First-principles data

r2SCAN+rVV10 and r2SCAN run on SiTe in Cmc21 finished: largest longitudinal e = 0.40 C/m², largest longitudinal d = 8.4 pC/N, largest shear d = 21.8 pC/N, size of hydrostatic d = 9.1 pC/N, largest longitudinal g = 63.1 mV m/N, largest thickness coupling k2 = 1.2 %